We ran r²SCAN on C15 CaIr2 (Fd-3m) (remark: doubtful: it includes the strain energy of another functional's geometry) and found that its E_form is -0.5 eV/atom. When GaAl₄Sb₅O₂₀ (Cmmm) is calculated with r²SCAN, the E_form is -2.2 eV/atom.